Calculated properties

Compound, Space group, Method, Remark, Energy of mixing from BaMg2Sb2 and SrMg2Sb2 in the P-3m1 structure [meV/atom]
BaSrMg₄Sb₄, C2/m, r2SCAN meta-GGA, doubtful: it includes the strain energy of another functional's geometry, 4.351